Computed values

| compound | symmetry | theory | result |
|---|---|---|---|
| Ca2NBr | No. 166 | PET-OMAD-S (machine-learned potential) | unit cell volume (hexagonal axes) 237.3 Å³; number of formula units Z 3; volume per atom 19.77 Å³ |
| intermetallic ZrTiIr | No. 62 | r²SCAN | unit cell volume 220.4 Å³; number of atoms in the cell 12 |
| Li7P5 (lithium phosphide) | No. 215 | LAK | cell volume V (Z = 1) 192.6 Å³; volume per atom 16.05 Å³ |
| SrRhSnF | P4/nmm | r²SCAN | volume of the unit cell 166.9 Å³; number of atoms in the cell 8 |
| Pb3ZnMg2Se3Te3 | No. 157 | PET-MAD-S 1.6 (machine-learned potential) | unit-cell volume 374.5 Å³; number of atoms in the cell 12 |
| Ni3Sn3Si (nickel tin silicide) | No. 8 | r²SCAN | conventional cell volume 229.6 Å³; number of formula units Z 2; volume per atom 16.40 Å³ |
| AlTa52Se27 (aluminum tantalum selenide) | No. 79 | r2SCAN+D4 | unit-cell volume 3923 Å³; number of formula units Z 2 |
| Na2IrO4 (sodium iridium oxide) | No. 61 | HSE06 | unit cell volume (Z = 4) 338.0 Å³; volume per atom 12.07 Å³ |
| NbSi | Pnma | HSE06 | conventional cell volume (Z = 4) 121.6 Å³ |
| intermetallic PdNiSn | No. 129 | r²SCAN | unit cell volume (6 atoms) 95.37 Å³ |
| intermetallic Mg3Y3Pt2Al | No. 189 | PET-OMAD-S (machine-learned potential) | unit cell volume (9 atoms) 193.1 Å³ |
| TlLiGeF6 | No. 149 | r²SCAN | unit-cell volume (Z = 1) 138.4 Å³ |
| Nb2Ti4C3N3 | No. 6 | SevenNet-l3i5 (machine-learned potential) | cell volume V 124.6 Å³; number of formula units Z 1 |
| Sc5Ga2Bi2 | Cmce | PBEsol | unit-cell volume (Z = 4) 802.1 Å³ |
| ordered Ga1.5Al0.5S3 | No. 146 | PBEsol | unit-cell volume (hexagonal axes) 531.5 Å³; number of atoms in the cell 30 |
| intermetallic Hf4RhAg | No. 123 | PBEsol | cell volume V 114.6 Å³; number of formula units Z 1; volume per atom 19.11 Å³ |